DFT results

- amorphous Ge14Se86: r²SCAN with HSE06's shift (remark: a learned potential made the glass; this method failed a lab check: Tauc gap, between like materials) calculated Tauc gap 1.613 eV
- amorphous Sb40Ag10Se50: r²SCAN with HSE06's shift (remark: a learned potential made the glass; this method failed a lab check: Tauc gap, between like materials) calculated Tauc gap 0.884 eV
- non-crystalline Nb0.66Ti0.21Ta0.13O2.395: r²SCAN with HSE06's shift (remark: a learned potential made the glass) calculated Tauc gap 4.109 eV, refractive index at 633 nm 2.187
- non-crystalline SiAlOxNy (Si:Al = 80:20, O:N = 27:73): r²SCAN with HSE06's shift (remark: a learned potential made the glass) calculated Tauc gap 4.900 eV, refractive index at 633 nm 1.917